DFT results

We ran r²SCAN on Ba4Ca5 (I4/mmm) and found that its d ln μ/d ln V of the magnetic moment μ is -1.06 and its incompressibility K is 11.7 GPa.